Calculated properties

[r2SCAN+rVV10] KNaI2 (R-3m): theoretical smallest direct gap = 4.46 eV, theoretical fundamental gap including spin–orbit effects = 4.13 eV
[r2SCAN+rVV10] film of β-Mo2N (101) on half-Heusler HoNiSb (110) (remark: this method failed a lab check: work of separation): ideal work of separation = 3.25 J m-2
[r²SCAN] Pd3Ge2 (Cmcm): worst-axis ρ_0λ = 19.5 ×10⁻¹⁶ Ω m²
[r2SCAN+rVV10] MgSO4·5H2O (P-1): constant-volume specific heat capacity at 298 K = 1.26 J g⁻¹ K⁻¹
[RPBE] YOs2B2 (001) surface (I4/mmm) (remark: on (001), nearest to B): RPBE activation energy for N2* dissociation = 2.03 eV, dissociative adsorption barrier of gas-phase N2 (RPBE) = 1.62 eV, RPBE transition-state energy for N2 dissociation = 1.62 eV
[LDA] CaVI4 (P2/m): maximum site-projected spin moment = 2.503 μB
[r²SCAN] YCuP2 (Fmm2): EFG V_zz (Y) = 2.61 ×10²¹ V/m², Y-site field-gradient asymmetry parameter = 0.36, EFG V_zz (Cu) = 0.66 ×10²¹ V/m², Cu-site field-gradient asymmetry parameter = 0.27, Cu NQCC (absolute value) = 3.51 MHz, highest nuclear quadrupole resonance frequency of copper = 1.78 MHz
[r²SCAN] CaLaAu3 (Cmcm): stiffness coefficient c44 = 13.7 GPa, stiffness coefficient c55 = 27.6 GPa, stiffness coefficient c66 = 8.9 GPa
[r²SCAN] Ba3Ge6O9N4 (P3): square root of the per-axis mean-square displacement (MSD) of Ba at 298 K = 0.098 angstrom, square root of the per-axis mean-square displacement (MSD) of Ge at 298 K = 0.073 angstrom, square root of the per-axis mean-square displacement (MSD) of O at 298 K = 0.106 angstrom, square root of the per-axis mean-square displacement (MSD) of N at 298 K = 0.100 angstrom
[r²SCAN] Ti3Se (P42/n): Ti 3d PDOS at E_F (states/eV/Ti atom) = 0.81, Se 4p PDOS at E_F (states/eV/Se atom) = 0.034
[r2SCAN+U] Ca2VO4 (I-42d): dω/dP of the highest-frequency phonon = 2.8 cm-1/GPa, mode gamma of the highest-energy phonon = 0.30, minimum mode Grüneisen parameter for frequencies at or above 50 cm-1 = -2.7, bulk modulus = 79 GPa
[HSE06] Sn2SiGe4C (Cm): DOS within ~0.4 eV of E_F = 0.085 states/eV per atom
[r2SCAN with HSE06 band edges] Ta5Si3/6H-SiC (000-1) stack (remark: this method failed its lab check): n-type Schottky barrier = 1.35 eV, p-type Schottky barrier = 1.56 eV
[r2SCAN shifted to the HSE06 gap] KLaFe(CN)6 (P-31c): RI (long-wavelength limit) = 1.73, optical permittivity ε_opt = 3.01, n(589 nm) = 1.77, birefringence Δn at long wavelengths = 0.013, birefringence at 589 nm = 0.013, V-number = 31
[DD-RSH-CAM] B-Nb2O5 (C2/c), In on Nb's site (remark: further charges may be stable): acceptor level (-/0) above E_v = 1.24 eV, acceptor level (-/0) below E_c = 3.66 eV, double acceptor level (2-/-) above E_v = 2.20 eV, double acceptor level (2-/-) below E_c = 2.71 eV
[PET-OMat-S (machine-learned potential)] Ru2Si (P-62m) (remark: without LO-TO splitting): highest phonon wavenumber at q = 0 (without LO–TO splitting) = 440 cm^-1